Simulation summary

Within DFT-r2SCAN, orthorhombic Hf₂PdPt₅ in Pbam is found to have a total DOS at the Fermi energy calculated with SOC of 0.06 per eV per atom.
Within DFT-r2SCAN, monoclinic LiIO₄ in P2₁/c is found to have a shear modulus of 16.0 GPa, a tensile modulus of 40.5 GPa, a Poisson's ratio ν of 0.27, a ρ_calc of 3.80 g/cc, a hydrostatic bulk modulus of 28.6 GPa and a universal anisotropy index (5G_V/G_R + K_V/K_R − 6) of 0.47.
Al on Si's site in Lu2Si2O7 in C2/m was studied in r2SCAN with HSE06 band edges, where its acceptor level (0/-) above E_v equals 1.35 eV and its acceptor level (0/-) below E_c equals 5.19 eV.
tetragonal WPd₃Pt₄ in I4/mmm was studied in DFT-r2SCAN, where its imaginary part of the interband dielectric function at 3 eV equals 19 and its imaginary part of the interband dielectric function at 5 eV equals 5.2.
Within r2SCAN+SOC, electrons in 2H-WSe2 in P63/mmc (remark: The undoped crystal's own electrons and holes change the coefficient by 10 μV/K or more up to 10¹⁸ per cm³ at 900 K, and the second set's often at heavier doping and lower temperature too. Those values hang on the gap, and on giving electrons and holes the same relaxation time. r2SCAN usually makes a gap too narrow. HSE06 gives these bands a gap of 1.40 eV) is found to have a thermopower at 300 K for a doping level of 1e+18 cm⁻³ of -563 uV/K, a thermopower at 300 K for a doping level of 1e+19 cm⁻³ of -366 uV/K, a thermopower at 300 K for a doping level of 1e+20 cm⁻³ of -180 uV/K and a thermopower at 300 K for a doping level of 1e+21 cm⁻³ of -59 uV/K.
Within DFT-r2SCAN, TaRhPd2 in P4/mmm is found to have an imaginary part of the interband dielectric function at 0.5 eV of 8.9, an imaginary part of the interband dielectric function at 0.75 eV of 13, an imaginary part of the interband dielectric function at 1 eV of 19, an imaginary part of the interband dielectric function at 1.25 eV of 30, an imaginary part of the interband dielectric function at 1.5 eV of 37 and an imaginary part of the interband dielectric function at 2 eV of 43.
Within DFT-HSE06, interstitial Au in amorphous Si2N2O (mean over sites) (remark: this method missed its lab check in oxides; a learned potential made the glass; only 1 of 6 sites gave a value) is found to have an E_t − E_V, vertical transition +1 → +2 of -1.51 eV and a +1 → +2 charge transition level below the conduction band bottom, atoms fixed in the relaxed structure of charge state +1 of 5.75 eV.
Within r2SCAN, against HSE06's band edges, interstitial H in Li2CdCl4 in Imma is found to have a donor energy level below the bottom of the conduction band of 1.49 eV, a depth of the defect's deepest level from the nearer band edge of 1.49 eV, an E_A − E_V of 3.65 eV and a defect formation energy of interstitial hydrogen in the +1 charge state for E_F at the top of the valence band of -1.13 eV.
hexagonal Ti₃GeC₂ in P6₃/mmc was studied in DFT-r2SCAN, where its resistivity–mean free path product along the worst axis equals 17.0 ×10⁻¹⁶ Ω m².
Within r2SCAN with HSE06 band edges, a substitutional Sm impurity at the In site in cubic In₃GaO₆ in Ia3̄ (defect formation energy minimized over growth conditions) is found to have a formation energy at the VBM for charge state 0 of 1.33 eV.
monoclinic Be₂Si₂As₃P in C2 was studied in DFT-r2SCAN, where its specific heat c at T = 300 K equals 0.487 kJ/(kg K).
rhombohedral MgCd₂ZnO₄ in R3m was studied in MACE-MPA-0 (machine-learned potential) (remark: without LO-TO splitting), where its highest Γ-point phonon frequency equals 557 cm⁻¹.
Within r2SCAN+U, rhombohedral SrNi₂(AsO₄)₂ in R3̄ is found to have a m_e* of 0.42 m_0.
Within DFT-PBEsol, monoclinic FePd₄Pt₄ in C2/m (at the lattice parameters of FePd₄Ni₄) is found to have a total magnetic moment per atom of 0.46 μ_B/atom.
Within DFT-r2SCAN, tetragonal Ge₃O₄ in P4₂/mbc (at a temperature of 300 K) is found to have a frequency below which phonons contribute 50% of κ_L of 51 cm⁻¹ and a frequency below which phonons contribute 90% of κ_L of 178 cm⁻¹.
Within r2SCAN+rVV10, Ru(0001)/TiSb₂(112) is found to have a work of separation W_sep of 3.33 J/m², a shortest interfacial contact distance of 2.58 Å and a CPD of 0.540 eV.
Within r2SCAN+rVV10, triclinic C₉H₁₁Cu₂N₁₅ in P1̄ is found to have a mean Bader effective charge Q_B of Cu of 1.13 e, a mean Bader effective charge Q_B of C of 0.62 e, a mean Bader effective charge Q_B of N of -0.66 e and a mean Bader effective charge Q_B of H of 0.19 e.
hexagonal LaZn₂ in P6/mmm was studied in DFT-r2SCAN, where its imaginary part of the interband dielectric function at 3 eV equals 5.9 and its imaginary part of the interband dielectric function at 5 eV equals 7.7.
Experiment gives Ca5Si2O8(SO4) (Pnma) a refractive index of 1.64 (ternesite, greatest principal value, natural mineral). Within DFT-HSE06, ternesite (Ca₅Si₂O₈(SO₄)) is found to have an electronic dielectric constant of 2.67, a refractive index (RI) of 1.63, a birefringence of 0.005, a reflectivity below the band gap of 0.058 and a clamped-ion polarisability of 22.8 Å³ per formula unit.
Mg4HgTe5 in R-3m (at 1 GPa) was studied in DFT-PBEsol, where its V/N equals 25.7 Å3/atom.
A substitutional Eu impurity at the Ga site in cubic GaAl₃As₄ in P4̄3m was studied in r2SCAN with HSE06 band edges, where its acceptor level (0/-) above E_v equals 0.88 eV and its acceptor level (0/-) below E_c equals 1.02 eV.
rhombohedral PdZnO₂ in R3̄m was studied in DFT-r2SCAN, where its a-axis lattice constant equals 2.970 Å, its cell parameter along the c axis equals 18.14 Å, its ρ_calc equals 7.327 g/cc, its average nearest-neighbor distance equals 1.954 Å and its average distance from Pd to its 2 nearest neighbors equals 1.927 Å.
MnPtCuAl in F-43m was studied in DFT-r2SCAN, where its lowest zone-center optical phonon frequency (negative if imaginary) equals 114.1 cm⁻¹.
C12H10Br4Hg2N4 in P-1 was studied in r2SCAN+rVV10, where its C11 equals 18.5 GPa, its C12 equals 7.5 GPa, its C13 equals 12.8 GPa, its C22 equals 30.7 GPa, its C23 equals 8.1 GPa and its C33 equals 24.8 GPa.